Within MACE-MPA-0+D3(BJ) (machine-learned potential), Ge₃O₈Si in P1 (remark: doubtful) is found to have an energy of mixing ΔE_mix (reference states: SiO₂ and GeO₂, both in space group I4̄) of 7.013 meV/atom.